Cs₂Ag₂TiS₄ (space group #132) / DFT-PBE / E_f: -1.03 eV atom⁻¹
Li₂MgSiS₄ (space group #31) / DFT-PBE / E_f: -1.18 eV atom⁻¹